Calculated properties

cesium sodium lithium fluoride (Cs2Na3LiF6) [C2, No. 5] by r²SCAN -> unit-cell volume (24 atoms) 390.5 Å³
strontium hexafluoroplumbate(IV) [Fm-3m, No. 225] by SevenNet-0 (machine-learned potential) -> unit-cell volume 751.7 Å³, number of formula units Z 4, volume per atom 23.49 Å³
CuAu-type NaBi by PBE -> unit-cell volume (Z = 1) 58.29 Å³
LuGa2Ge2 [I4/mmm] by r²SCAN -> unit-cell volume (Z = 2) 199.3 Å³